Computed values

According to r2SCAN+rVV10, AgP2RhSe6 (space group No. 15) has a magnetic moment of 0.00 μB per atom. According to DFT (r2SCAN), Zr2PdH2 (space group I4/mmm) has a magnetic moment of 0.00 μB per atom. At the DFT (r2SCAN) level, CsS2Tm (space group No. 194) (remark: 4f moments left out) shows a magnetic moment of 0.00 μB per atom. According to r2SCAN+rVV10, F6SiSr (space group No. 166) has a magnetic moment of 0.00 μB per atom. At the r2SCAN+rVV10 level, K2MoO3S (space group No. 12) shows a magnetic moment of 0.00 μB per atom. According to HSEsol, AsCa2Cl (space group No. 166) has a magnetic moment of 0.00 μB per atom. At the DFT (PBE) level, AsNbNi (space group No. 62) shows a magnetic moment of 0.00 μB per atom. At the DFT (r2SCAN) level, CLa2Te (space group No. 166) shows a magnetic moment of 0.00 μB per atom. At the DFT (r2SCAN) level, Li4MgN2 (space group I41/amd) shows a magnetic moment of 0.00 μB per atom. At the DFT (r2SCAN) level, K2NaNbO4 (space group Amm2) shows a magnetic moment of 0.00 μB per atom. According to DFT (r2SCAN), KAgO (space group I4/mmm) has a magnetic moment of 0.00 μB per atom. At the r2SCAN+rVV10 level, Na2SbSe3Tl (space group No. 198) shows a magnetic moment of 0.00 μB per atom. According to r2SCAN+rVV10, CuLa2Te4Tl (space group No. 63) has a magnetic moment of 0.00 μB per atom. According to r2SCAN+U, Ba2Fe5O10 (space group No. 1) has a magnetic moment of 0.24 μB per atom. At the DFT (r2SCAN) level, Li5SbSe (space group No. 123) shows a magnetic moment of 0.00 μB per atom. According to DFT (r2SCAN), Ag3NaO2 (space group No. 72) has a magnetic moment of 0.00 μB per atom. According to r2SCAN+rVV10, Br11I3Pb6 (space group No. 12) has a magnetic moment of 0.00 μB per atom. At the DFT (r2SCAN) level, filled skutterudite BaRu4Sb12 shows a magnetic moment of 0.00 μB per atom. At the DFT (PBE) level, SrGa3Si (space group I4mm) shows a magnetic moment of 0.00 μB per atom. According to DFT (PBE), Be2Ca2N4Ti (space group No. 11) has a magnetic moment of 0.00 μB per atom. At the DFT (r2SCAN) level, C2InKO6 (space group No. 148) shows a magnetic moment of 0.00 μB per atom. According to r2SCAN+rVV10, Br4ClCs (space group No. 63) has a magnetic moment of 0.00 μB per atom. At the DFT (r2SCAN) level, Cr2MgTe3 (space group No. 194) shows a magnetic moment of 1.33 μB per atom. According to DFT (r2SCAN), Mn9Be5Si13 (space group I4mm) (remark: the magnetic order is undecided) has a magnetic moment of 0.02 μB per atom. At the hybrid DFT (HSE06) level, AsCuGa2Te2 (space group No. 119) shows a magnetic moment of 0.00 μB per atom. According to r2SCAN+rVV10, LuS3Y (space group No. 44) has a magnetic moment of 0.00 μB per atom. According to DFT (r2SCAN), InRbSb4Zn4 (space group No. 79) has a magnetic moment of 0.00 μB per atom. According to DFT (r2SCAN), K4MgO4Zn (space group No. 23) has a magnetic moment of 0.00 μB per atom. According to DFT (r2SCAN), Li3Pt2Sb2 (space group P-4m2) has a magnetic moment of 0.00 μB per atom. According to r2SCAN+D4, ZrCl3 (space group P-1) has a magnetic moment of 0.00 μB per atom. According to r2SCAN+U, BeCrO4 (space group No. 216) has a magnetic moment of 0.00 μB per atom. According to r2SCAN+U, Cl6PoV (space group No. 146) has a magnetic moment of 0.00 μB per atom.